DFT results

When the (101) face of Ga5 La4 Y1 (space group P4/mmm) (14.4 Å film) is calculated with PBEsol, the surface energy is 1.21 J/m2.